Simulation summary

MnCrGeO6 in P42nm, at 600 K | r²SCAN+U | force from third-order IFCs as % of that from second-order IFCs at classical thermal displacements: 17 | % of heat-carrying phonon scattering from 4ph processes: 5 | 100 × κ_C/(κ_P + κ_C): 9
KLaPdO3 in C2/m, monoclinic, absolute temperature 300 K | DFT (r2SCAN) | force from third-order IFCs as % of that from second-order IFCs at classical thermal displacements: 19 | % of heat-carrying phonon scattering from 4ph processes: 9 | 100 × κ_C/(κ_P + κ_C): 8
GeSiO4 in I-4, at 600 K | DFT (r2SCAN) | force from third-order IFCs as % of that from second-order IFCs at classical thermal displacements: 19 | % of heat-carrying phonon scattering from 4ph processes: 51 | 100 × κ_C/(κ_P + κ_C): 10
delafossite LuAgO2, absolute temperature 300 K | DFT (r2SCAN) | force from third-order IFCs as % of that from second-order IFCs at classical thermal displacements: 20 | % of heat-carrying phonon scattering from 4ph processes: 27 | 100 × κ_C/(κ_P + κ_C): 1